{"compound": "Ba2ScNpSe6", "space_group": "P21/c", "method": "r²SCAN+rVV10", "electrons per atom (filled shells, Se 4p)": 4.8, "band centre from the valence band top (filled shells, Se 4p) [eV]": -1.80}
{"compound": "LaNiF₅", "space_group": "C2/c", "method": "r²SCAN+U", "electrons per atom (filled shells, F 2p)": 5.6, "band centre from the valence band top (filled shells, F 2p) [eV]": -2.64}
{"compound": "Tl3UPu3Te8", "space_group": "R-3m", "method": "r²SCAN+rVV10", "electrons per atom (filled shells, Tl 6s)": 1.9, "band centre from the Fermi level (filled shells, Tl 6s) [eV]": -4.95, "electrons per atom (filled shells, Tl 6p)": 1.0, "electrons per atom (filled shells, U 6d)": 2.4, "electrons per atom (filled shells, U 5f)": 2.9, "band centre from the Fermi level (filled shells, U 5f) [eV]": -0.82}
{"compound": "Pd₅Sb", "space_group": "C2/m", "method": "DFT-r2SCAN", "electrons per atom (filled shells, Pd 4d)": 9.4, "band centre from the Fermi level (filled shells, Pd 4d) [eV]": -2.67, "electrons per atom (filled shells, Sb 5s)": 1.5, "band centre from the Fermi level (filled shells, Sb 5s) [eV]": -10.25, "electrons per atom (filled shells, Sb 5p)": 3.1, "band centre from the Fermi level (filled shells, Sb 5p) [eV]": -4.83}
{"compound": "CaHAsO4", "space_group": "P2/c", "method": "DFT-r2SCAN", "electrons per atom (filled shells, H 1s)": 0.4, "band centre from the valence band top (filled shells, H 1s) [eV]": -6.65, "electrons per atom (filled shells, As 4s)": 0.5, "band centre from the valence band top (filled shells, As 4s) [eV]": -8.43, "electrons per atom (filled shells, As 4p)": 1.2, "band centre from the valence band top (filled shells, As 4p) [eV]": -4.62}
{"compound": "C₁₄H₂₀N₂NaO₂P", "space_group": "Cc", "method": "r²SCAN+rVV10", "electrons per atom (filled shells, C 2p)": 2.9, "band centre from the valence band top (filled shells, C 2p) [eV]": -4.89, "electrons per atom (filled shells, P 3p)": 2.5, "band centre from the valence band top (filled shells, P 3p) [eV]": -2.15, "electrons per atom (filled shells, O 2p)": 4.4, "band centre from the valence band top (filled shells, O 2p) [eV]": -3.87}
{"compound": "Dy₂CuGe₄O₁₂", "space_group": "P1̄", "method": "r²SCAN+U", "electrons per atom (filled shells, Dy 5d)": 1.1, "band centre from the valence band top (filled shells, Dy 5d) [eV]": -2.83, "electrons per atom (filled shells, Cu 3d)": 9.2, "band centre from the valence band top (filled shells, Cu 3d) [eV]": -3.01, "electrons per atom (filled shells, Ge 4s)": 0.5, "band centre from the valence band top (filled shells, Ge 4s) [eV]": -7.40}
{"compound": "Mg₆InGa", "space_group": "P4/mmm", "method": "DFT-r2SCAN", "electrons per atom (filled shells, Ga 4p)": 3.5, "band centre from the Fermi level (filled shells, Ga 4p) [eV]": -2.43}
{"compound": "RbLi₂BiI₆", "space_group": "R3̄", "method": "r²SCAN+rVV10", "electrons per atom (filled shells, Rb 4p)": 6.0, "band centre from the valence band top (filled shells, Rb 4p) [eV]": -10.01, "electrons per atom (filled shells, Bi 6s)": 2.0, "band centre from the valence band top (filled shells, Bi 6s) [eV]": -9.88, "electrons per atom (filled shells, Bi 6p)": 2.3, "electrons per atom (filled shells, I 5p)": 5.5}
{"compound": "HgSe", "space_group": "P42/mnm", "method": "r²SCAN+rVV10", "electrons per atom (filled shells, Hg 5d)": 10, "band centre from the Fermi level (filled shells, Hg 5d) [eV]": -6.64, "electrons per atom (filled shells, Se 4p)": 4.9, "band centre from the Fermi level (filled shells, Se 4p) [eV]": -2.53}
{"compound": "La₃Sn₄", "space_group": "Cmcm", "method": "DFT-r2SCAN", "electrons per atom (filled shells, La 5d)": 2.1, "band centre from the Fermi level (filled shells, La 5d) [eV]": -1.71, "electrons per atom (filled shells, La 4f)": 0.1, "band centre from the Fermi level (filled shells, La 4f) [eV]": -1.25, "electrons per atom (filled shells, Sn 5s)": 1.4, "band centre from the Fermi level (filled shells, Sn 5s) [eV]": -7.03}
{"compound": "Nd₂MoO₄(SeO₃)₂", "space_group": "P1̄", "method": "DFT-r2SCAN", "electrons per atom (filled shells, O 2p)": 4.8, "band centre from the valence band top (filled shells, O 2p) [eV]": -2.63}
{"compound": "Y₂Sc₃Pd₂", "space_group": "C2/m", "method": "DFT-r2SCAN", "electrons per atom (filled shells, Y 4d)": 2.1, "band centre from the Fermi level (filled shells, Y 4d) [eV]": -1.35, "electrons per atom (filled shells, Sc 3d)": 1.7, "band centre from the Fermi level (filled shells, Sc 3d) [eV]": -1.46, "electrons per atom (filled shells, Pd 4d)": 9.3, "band centre from the Fermi level (filled shells, Pd 4d) [eV]": -3.74}
{"compound": "U₃Ni₃Sb₄", "space_group": "I4̄3d", "method": "DFT-r2SCAN", "electrons per atom (filled shells, U 6d)": 2.9, "electrons per atom (filled shells, U 5f)": 2.9, "band centre from the valence band top (filled shells, U 5f) [eV]": -0.76, "electrons per atom (filled shells, Ni 3d)": 8.8, "band centre from the valence band top (filled shells, Ni 3d) [eV]": -2.03, "electrons per atom (filled shells, Sb 5s)": 1.4}
{"compound": "KNF₆", "space_group": "R3̄m", "method": "DFT-r2SCAN", "electrons per atom (filled shells, K 3p)": 6.0, "band centre from the valence band top (filled shells, K 3p) [eV]": -9.24, "electrons per atom (filled shells, N 2p)": 2.0, "band centre from the valence band top (filled shells, N 2p) [eV]": -7.05, "electrons per atom (filled shells, F 2p)": 5.2, "band centre from the valence band top (filled shells, F 2p) [eV]": -1.80}
{"compound": "Ti₂Ni₂Zn", "space_group": "Immm", "method": "DFT-r2SCAN", "electrons per atom (filled shells, Ti 3d)": 3.0, "band centre from the Fermi level (filled shells, Ti 3d) [eV]": -2.02, "electrons per atom (filled shells, Ni 3d)": 8.8, "band centre from the Fermi level (filled shells, Ni 3d) [eV]": -2.71, "electrons per atom (filled shells, Zn 3d)": 9.9, "band centre from the Fermi level (filled shells, Zn 3d) [eV]": -7.52}
{"compound": "FeCo5", "space_group": "Cmmm", "method": "DFT-r2SCAN", "electrons per atom (filled shells, Fe 3d)": 6.7, "band centre from the Fermi level (filled shells, Fe 3d) [eV]": -3.11, "electrons per atom (filled shells, Co 3d)": 7.8, "band centre from the Fermi level (filled shells, Co 3d) [eV]": -2.84}
{"compound": "Ag2CdSnS4", "space_group": "Pc", "method": "r²SCAN+rVV10", "electrons per atom (filled shells, Sn 5p)": 2.0, "electrons per atom (filled shells, S 3p)": 4.9, "band centre from the valence band top (filled shells, S 3p) [eV]": -2.91}
{"compound": "CsBiCdCl₆", "space_group": "P312", "method": "r²SCAN+rVV10", "electrons per atom (filled shells, Cs 5p)": 6.0, "band centre from the valence band top (filled shells, Cs 5p) [eV]": -6.08, "electrons per atom (filled shells, Bi 6s)": 2.0, "band centre from the valence band top (filled shells, Bi 6s) [eV]": -8.58, "electrons per atom (filled shells, Bi 6p)": 1.8, "electrons per atom (filled shells, Cd 4d)": 10}
{"compound": "Ta₂O₃(TeO₃)₂", "space_group": "P2₁/c", "method": "DFT-r2SCAN", "electrons per atom (filled shells, Ta 5d)": 2.3, "band centre from the valence band top (filled shells, Ta 5d) [eV]": -3.67, "electrons per atom (filled shells, Te 5s)": 1.3, "band centre from the valence band top (filled shells, Te 5s) [eV]": -7.59, "electrons per atom (filled shells, Te 5p)": 1.8, "band centre from the valence band top (filled shells, Te 5p) [eV]": -3.87}
{"compound": "Fr₂Fe₃S₄", "space_group": "Ibam", "method": "r²SCAN+rVV10", "electrons per atom (filled shells, Fe 3d)": 6.5, "band centre from the valence band top (filled shells, Fe 3d) [eV]": -3.39, "electrons per atom (filled shells, S 3p)": 5.0, "band centre from the valence band top (filled shells, S 3p) [eV]": -3.98}
{"compound": "Fe3Co", "space_group": "I4/mmm", "method": "DFT-r2SCAN", "electrons per atom (filled shells, Fe 3d)": 6.8, "band centre from the Fermi level (filled shells, Fe 3d) [eV]": -2.53, "electrons per atom (filled shells, Co 3d)": 7.8, "band centre from the Fermi level (filled shells, Co 3d) [eV]": -2.62}
{"compound": "Pd₃Bi₂P", "space_group": "Cmcm", "method": "DFT-r2SCAN", "electrons per atom (filled shells, P 3p)": 3.4, "band centre from the Fermi level (filled shells, P 3p) [eV]": -4.47}
{"compound": "A-type yttrium sesquioxide", "space_group": "P3̄m1", "method": "DFT-r2SCAN", "electrons per atom (filled shells, Y 4d)": 1.2, "band centre from the valence band top (filled shells, Y 4d) [eV]": -2.35, "electrons per atom (filled shells, O 2p)": 4.9, "band centre from the valence band top (filled shells, O 2p) [eV]": -1.71}
{"compound": "BaCu(SeO₃)₂", "space_group": "P2₁/c", "method": "r²SCAN+U", "electrons per atom (filled shells, O 2p)": 5.0, "band centre from the valence band top (filled shells, O 2p) [eV]": -2.94}
{"compound": "C₁₆H₁₁MnMoO₉S₂", "space_group": "P1̄", "method": "r²SCAN+rVV10", "electrons per atom (filled shells, Mn 3d)": 6.0, "band centre from the valence band top (filled shells, Mn 3d) [eV]": -1.44, "electrons per atom (filled shells, Mo 4d)": 4.9, "band centre from the valence band top (filled shells, Mo 4d) [eV]": -2.56, "electrons per atom (filled shells, H 1s)": 0.7, "band centre from the valence band top (filled shells, H 1s) [eV]": -6.17}
{"compound": "LiHfNiGa", "space_group": "F4̄3m", "method": "DFT-r2SCAN", "electrons per atom (filled shells, Ga 4p)": 2.9, "band centre from the valence band top (filled shells, Ga 4p) [eV]": -2.28}
{"compound": "HfZrCTe", "space_group": "P3̄m1", "method": "DFT-r2SCAN", "electrons per atom (filled shells, Te 5p)": 4.4, "band centre from the Fermi level (filled shells, Te 5p) [eV]": -4.31}
{"compound": "RuPtAl₂", "space_group": "Fm3̄m", "method": "DFT-r2SCAN", "electrons per atom (filled shells, Ru 4d)": 7.7, "band centre from the Fermi level (filled shells, Ru 4d) [eV]": -3.07, "electrons per atom (filled shells, Pt 5d)": 9.0, "band centre from the Fermi level (filled shells, Pt 5d) [eV]": -5.29, "electrons per atom (filled shells, Al 3p)": 2.1, "band centre from the Fermi level (filled shells, Al 3p) [eV]": -5.34}
{"compound": "LaIn2Sb2", "space_group": "Cmcm", "method": "r²SCAN+rVV10", "electrons per atom (filled shells, La 5d)": 2.2, "band centre from the Fermi level (filled shells, La 5d) [eV]": -2.58, "electrons per atom (filled shells, La 4f)": 0.2, "band centre from the Fermi level (filled shells, La 4f) [eV]": -1.49, "electrons per atom (filled shells, In 5s)": 1.3, "band centre from the Fermi level (filled shells, In 5s) [eV]": -4.57}
{"compound": "EuNi6S8", "space_group": "R-3", "method": "DFT-r2SCAN", "electrons per atom (filled shells, Eu 5d)": 1.4, "electrons per atom (filled shells, Eu 4f)": 6.8, "band centre from the Fermi level (filled shells, Eu 4f) [eV]": -0.37, "electrons per atom (filled shells, Ni 3d)": 8.7, "band centre from the Fermi level (filled shells, Ni 3d) [eV]": -2.52, "electrons per atom (filled shells, S 3p)": 4.6}
{"compound": "Ta2Ni2Rh", "space_group": "P4/mbm", "method": "DFT-r2SCAN", "electrons per atom (filled shells, Ta 5d)": 4.0, "band centre from the Fermi level (filled shells, Ta 5d) [eV]": -3.16, "electrons per atom (filled shells, Ni 3d)": 8.7, "band centre from the Fermi level (filled shells, Ni 3d) [eV]": -2.97, "electrons per atom (filled shells, Rh 4d)": 8.2, "band centre from the Fermi level (filled shells, Rh 4d) [eV]": -3.02}